Calculated properties

Task: estimate the HSE result for Sr3Y4O9 in R3.
Answer: volume of the unit cell (hexagonal axes) 770.1 Å³ and number of formula units Z 3